Simulation summary

compound	symmetry	case	method	defect acceptor level above the VBM (DD-RSH-CAM) [eV]
orthorhombic zinc silicon nitride	Pna2₁	vacancy on the N sublattice (V_{N})	the study of a defect in DD-RSH-CAM (with r2SCAN+rVV10's lattice and size correction)	4.57